When MnGeF6 [No. 2] is calculated with vdW-DF2, the highest spin magnetic moment among all atomic sites is 4.541 Bohr magnetons. We ran r2SCAN+DMFT at 600 K with a fixed double counting on Hf6CrMn3Ga2N2 [No. 166] (double counting: fixed, bands: r2scan, kelvin: 600) and found that its DMFT magnetic-ion character of the band-edge states (lesser of the two edge values, 0 if there is no gap or a broad band defines it) is 0.00 %. When K2Ag2HgCl6 [No. 12] is calculated with r2SCAN+rVV10, the mean K Bader volume is 20.3 Å3, the mean Ag Bader volume is 20.7 Å3, the mean Hg Bader volume is 21.0 Å3 and the mean Cl Bader volume is 29.9 Å3. When Zn2Ga5 [No. 15] is calculated with DFT-r2SCAN, the L* value is 92, the color coordinate a* is 0.00, the b* value is -2 and the colour coordinate C* (CIELAB) is 2. When C18H14AuCl2PS [No. 2] is calculated with r2SCAN+rVV10, the average electron effective mass is 16.00 m0. When the (010) facet of In2Ga3AsSb4 [No. 44] (8.8 Å film) is calculated with r2SCAN+D4, the surface electron affinity χ is 4.2 eV. We ran r2SCAN+rVV10 with HSE06 band edges on trigonal Sb2Te(0001) on a rhombohedral KLaO2(10-14) substrate, lattice match 2 (remark: this method failed a lab check: a barrier's change between two metals on one substrate) and found that its n-type Schottky barrier height is 3.88 eV and its p-type Schottky barrier height is 1.25 eV. When Sr2NiO3Cl [No. 129] is calculated with r2SCAN+U, the elastic constant C11 is 158 GPa, the elastic constant C12 is 60.1 GPa, the elastic constant C13 is 39.3 GPa, the elastic constant C33 is 64.5 GPa, the elastic constant C44 is 41.4 GPa and the elastic constant C66 is 69.4 GPa. We ran r2SCAN with HSE06 band edges on a magnesium antisite on the silicon site in modified spinel Mg2SiO4 (remark: further charges may be stable) and found that its unpaired electron count at charge -1 is 1 and its unpaired electron count at charge -2 is 0.00. When TlK2InCl4 [P2/m] is calculated with PET-OMAD-S (machine-learned potential), the lowest q = 0 optical phonon frequency ν_opt (minus sign if imaginary) is 29.95 cm-1. When Ca2CrO3(PO4) [No. 8] is calculated with r2SCAN+U, the B/G ratio is 2.63, the longitudinal speed of sound is 6.57 km/s, the transverse sound velocity is 3.30 km/s, the average sound velocity is 3.70 km/s, the θ_Debye is 459 K and the minimum lattice thermal conductivity is 1.3 W/m·K. When I4/mmm Ca4Sb2O(001) on P3221 SiO2(01-11) is calculated with r2SCAN+rVV10 with HSE06 band edges, the valence band offset ΔEv (positive if lower in SiO2) is 4.76 eV and the conduction band offset ΔEc (positive if lower in SiO2) is -1.74 eV. We ran DFT-r2SCAN on Sr2ThH8 [Immm] and found that its formation energy is -0.6 eV atom⁻¹. We ran DFT-PBEsol on a neutral tin antisite on the sulfur site (next to 3 Sn) in a sheet of HfSn2S3Se3 (27-atom cell) (remark: doubtful) and found that its electron affinity χ is 5.3 eV. We ran DFT-r2SCAN on DyIrSi [Pnma] and found that its lattice vibrational free energy at 50 K is 32 meV atom⁻¹, its lattice vibrational free energy at 100 K is 28 meV atom⁻¹, its lattice vibrational free energy at 200 K is 9 meV atom⁻¹, its lattice vibrational free energy at 298 K is -22 meV atom⁻¹, its lattice vibrational free energy at 600 K is -156 meV atom⁻¹ and its lattice vibrational free energy at 1000 K is -395 meV atom⁻¹. We ran r2SCAN+U on Nd2NiO4 [No. 138] (at 300 K) and found that its phonon thermal conductivity along the a axis is 3.4 W/m·K, its lattice thermal conductivity along the b axis is 3.4 W/m·K and its κL,c is 3.6 W/m·K. When Na3Sr(O2)4 [Fmmm] is calculated with DFT-r2SCAN, the imaginary part of the dielectric constant due to interband transitions at 3 eV is 0.00 and the imaginary part of the dielectric constant due to interband transitions at 5 eV is 1.2. When LiHf3Re2 [No. 164] (partner: Cu(111), face: (0 0 1)) is calculated with r2SCAN+rVV10, the adhesion energy per unit area on Cu(111) calculated with r2SCAN+rVV10 is 3.58 J m-2. We ran DFT-r2SCAN on Ca3Au4Sn2 [C2/m] and found that its elastic constant C44 is 27.7 GPa, its elastic constant C55 is 31.6 GPa, its elastic constant C66 is 27.6 GPa, its elastic constant C15 is -14.7 GPa, its elastic constant C25 is -18.4 GPa and its elastic constant C35 is -15.3 GPa. When In2TeO5 [Pnma] is calculated with DFT-r2SCAN, the density is 7.07 g cm⁻³, the decomposition energy (negative if stable) is 101 meV atom⁻¹ and the cohesion energy is 4.14 eV atom⁻¹. We ran r2SCAN+rVV10 on KYCdSe3 [No. 63] and found that its hole effective mass along [100] is 0.79 m0, its m*h,b is 0.93 m0 and its hole effective mass along the c axis is 2.4 m0. We ran r2SCAN+rVV10 on BeSiSb2 [No. 122] and found that its energy separation between the two highest valence bands is 0.00 eV. We ran r2SCAN+rVV10 on C19H11Cl2F3N4O [No. 9] and found that its electric field gradient Vzz at O is -15.0 ×10²¹ V/m², its EFG asymmetry (O) is 0.10, its magnitude of CQ(O) is 9.32 MHz and its highest NQR transition frequency for O is 2.79 MHz. When YMg14Al [No. 38] is calculated with DFT-r2SCAN (remark: metallic, and in good metals electrons carry most of the heat), the B/G ratio is 2.28, the longitudinal speed of sound is 5.65 km/s, the transverse sound velocity is 2.97 km/s, the average sound velocity is 3.32 km/s, the θ_Debye is 349 K and the minimum lattice thermal conductivity is 0.80 W/m·K.